{"formula": "CoPSe", "sg": "Pbca", "case": "electrons", "xc": "HSE06 with spin–orbit coupling", "highest power factor over relaxation time (300 K) [×10¹⁰ W/(m K² s)]": 20, "highest power factor over relaxation time (600 K) [×10¹⁰ W/(m K² s)]": 52, "highest power factor over relaxation time (900 K) [×10¹⁰ W/(m K² s)]": 77}
{"formula": "MgZnF₄", "sg": "Cmmm", "xc": "DFT (r2SCAN)", "volume [Å³ per atom]": 11.2}